Tl2BiInS4 (R-3m, No. 166) was studied in r2SCAN, where its high-frequency dielectric constant equals 10.59, its lowest optical phonon frequency at Γ equals 30 cm-1, its highest optical phonon frequency for q → 0 including the nonanalytic term equals 267 cm-1, its average Born effective charge of In equals 4.27 e and its largest principal refractive index equals 3.37.
Sn2SiO4 (Ima2, No. 46) was studied in r²SCAN+rVV10, where its enthalpy of formation equals -2.06 eV atom⁻¹.
Within r²SCAN+U, Cs2CrCl6 (Fm-3m, No. 225) is found to have a mass density of 3.25 g/cm3 and a signed distance to the hull of all other phases (positive above) of 59 meV per atom.
MnNbI6 (P-31m, No. 162) was studied in r²SCAN+U+rVV10 (remark: the magnetic order is undecided), where its net magnetization equals 0.50 Bohr magnetons per atom.
Within LDA, a freestanding sheet of SnBiSbTe4 (R3m, No. 160) (layer count 1) is found to have a cleaving energy of 0.31 J/m².
Within PET-OMat-S (machine-learned potential), rock-salt potassium fluoride ((001) biaxial strain, ε = +1%) is found to have a strain energy per atom of 0.812 meV per atom and an average in-plane stress (tensile positive) of 0.632 GPa.
TiAl2 (Cmmm) was studied in LDA (VWN), where its density of states within about 0.2 eV of the Fermi energy equals 0.436 states/eV per atom.
When CdP2 (phase not stated) is measured, the band gap is 2.02 eV. CdP2 (cadmium diphosphide) (I4122, No. 98) was studied in HSE06, where its calculated band gap equals 1.39 eV.
In (indium metal) (I4/mmm, No. 139) ((001) biaxial strain, ε = +1%) was studied in PBEsol, where its product of resistivity and electron mean free path in the ab plane equals 6.871 10⁻¹⁶ Ω m², its c-axis resistivity scaling figure of merit (ρ0λ) equals 7.546 10⁻¹⁶ Ω m², its strain energy per atom equals 0.493 meV per atom and its average in-plane stress (tensile positive) equals 0.476 GPa.
Bi2BrCl5 (P1) was studied in PBE, where its calculated band gap equals 3.69 eV.
Li2AuBi (F-43m, No. 216) was studied in r2SCAN, where its incompressibility equals 53 GPa.
Within PBEsol, AuScO2 (R-3m, No. 166) is found to have a calculated smallest direct band-gap energy Eg,dir of 1.79 eV.
As measured, Sr2SnS3F2 (orthorhombic) has a band gap of 3.06 eV. Within HSE06, Sr2SnS3F2 (Pnma, No. 62) is found to have a calculated band gap of 3.21 eV.
Within r²SCAN+rVV10, RbYZnTe3 (Cmcm) is found to have a net magnetization of 0.00 Bohr magnetons per atom.
The (110) face of K2LiTlCl6 (Fm-3m, No. 225) was studied in r²SCAN+rVV10, where its semilocal ionisation potential IP = E_vac − EV equals 7.74 eV and its surface semilocal EA equals 5.60 eV.
Within PBEsol, Ga2AlSb3 (I-4m2, No. 119) is found to have an arithmetic mean of the Voigt and Reuss shear moduli of 30.38 GPa, a VRH-averaged elastic modulus E of 76.39 GPa, a single-crystal elastic constant C11 of 98.27 GPa, a single-crystal elastic constant C12 of 20.88 GPa and a single-crystal elastic constant C13 of 38.32 GPa.
Within r2SCAN, BaPbF6 (barium hexafluoroplumbate(IV)) (R-3m, No. 166) is found to have a mass density of 6.00 g/cm3, a signed distance to the hull of all other phases (positive above) of 12 meV per atom and a cohesive energy of 4.22 eV atom⁻¹.
Within r²SCAN+rVV10, NaBeF3 (Pbcm) is found to have a net magnetization of 0.00 Bohr magnetons per atom.
A lead substitutional on gallium (PbGa) (site 2 of 3) in Ga3Al5N8 (P3m1, No. 156) (doped with 11.1% lead) was studied in PBE+D3, where its total spin moment ms of the cell equals 0.920 Bohr magnetons and its largest single-site spin moment (m_max) equals 0.221 Bohr magnetons.
Within r2SCAN, MgCuGa (Amm2, No. 38) is found to have a mass density of 5.63 g/cm3, a signed distance to the hull of all other phases (positive above) of 33 meV per atom, a cohesive energy of 2.99 eV atom⁻¹ and a D(EF) of 0.26 per eV per atom.
Within revPBE, GaS (gallium monosulfide) (P-6m2, No. 187) is found to have a me* of 0.54 m0.
V (vanadium metal) (Im-3m, No. 229) was studied in PBEsol, where its electronic MFP λe (T = 300 K) equals 1.529 nm.
IrPbBi3Br2 (C2/m, No. 12) was studied in PBE, where its calculated smallest direct band-gap energy Eg,dir equals 0.68 eV.
Within r²SCAN linear response, Monte Carlo, SrReO3 (Pnma, No. 62) is found to have a T_N (linear response) of 1073 K.